Task: estimate the DFT (PBEsol) result for VInO<sub>4</sub> (No. 88).
Answer: volume of the unit cell (24 atoms) 261.6 Å³ and volume per atom 10.90 Å³

Q: What does SevenNet-l3i5 (machine-learned potential) give for AgCaAs (No. 186)?
A: The volume of the unit cell is 135.6 Å³ and the number of formula units Z is 2.

Q: What does RPBE give for CoMnTe<sub>2</sub> (No. 164)?
A: The volume of the unit cell (4 atoms) is 88.76 Å³.

Q: What does GFN1-xTB (tight binding) give for zincblende GaP (No. 216)?
A: The volume of the unit cell (Z = 4) is 180.3 Å³ and the volume per atom is 22.54 Å³.

Task: estimate the r2SCAN meta-GGA result for PbSiS2Se2 (No. 5).
Answer: volume of the unit cell 342.9 Å³ and number of formula units Z 2

Q: What does r²SCAN+rVV10 give for Ga<sub>8</sub>Ge<sub>2</sub>As<sub>8</sub>H<sub>9</sub>Cl<sub>8</sub>F (No. 156)?
A: The volume of the unit cell is 752.0 Å³, the number of formula units Z is 1 and the volume per atom is 20.89 Å³.

Task: estimate the DFT-LDA result for rutile (TiO<sub>2</sub>).
Answer: volume of the unit cell (6 atoms) 60.72 Å³

Task: estimate the PBE+D3 result for Sn<sub>2</sub>GeSb (No. 8).
Answer: volume of the unit cell 211.2 Å³, number of atoms in the cell 8 and volume per atom 26.41 Å³

Q: What does r²SCAN+rVV10 give for MgBa<sub>2</sub>Cl<sub>6</sub> (No. 225)?
A: The volume of the unit cell (36 atoms) is 897.1 Å³.

Q: What does r2SCAN meta-GGA give for In<sub>2</sub>Sc<sub>3</sub>B<sub>4</sub> (No. 164)?
A: The volume of the unit cell (Z = 1) is 129.3 Å³ and the volume per atom is 14.37 Å³.

Task: estimate the GFN1-xTB (tight binding) result for Ga2AlAs3 (I-4m2).
Answer: volume of the unit cell (Z = 2) 278.7 Å³

Q: What does r²SCAN+U+rVV10 give for SnLa<sub>4</sub>O<sub>8</sub> (No. 12)?
A: The volume of the unit cell (Z = 2) is 402.5 Å³.

Q: What does MS-B86bl give for Ga<sub>4</sub>AlP<sub>2</sub>BiSb<sub>2</sub> (No. 8)?
A: The volume of the unit cell is 520.8 Å³, the number of atoms in the cell is 20 and the volume per atom is 26.04 Å³.

Task: estimate the PET-OMAD-S (machine-learned potential) result for alpha-CaF<sub>2</sub>.
Answer: volume of the unit cell 159.1 Å³ and number of formula units Z 4

Task: estimate the vdW-DF2 result for CaPd2Zn2 (I4/mmm).
Answer: volume of the unit cell (Z = 2) 209.0 Å³

Task: estimate the rigid-ion Morse (force field) result for Zn<sub>2</sub>MgO<sub>3</sub> (No. 164).
Answer: volume of the unit cell 55.25 Å³, number of atoms in the cell 6 and volume per atom 9.208 Å³